compound	functional	lowest zone-center optical phonon frequency (negative if imaginary) [1/cm]	αV/3 (300 K) [10⁻⁶/K]	macroscopic Grüneisen parameter at 300 K	Cp(300 K) [J/(mol K)]	entropy (298.15 K) [J/(mol K)]
ε-HfH2	PET-OMAD-S (machine-learned potential)	1101	4.613	1.085	30.06	42.09